Simulation summary

When YNiSi [P-6m2] is calculated with DFT-r2SCAN, the states at the Fermi level per eV per atom of its element (Y 4d) is 0.97, the states at the Fermi level per eV per atom of its element (Ni 3d) is 0.71 and the states at the Fermi level per eV per atom of its element (Si 3p) is 0.66.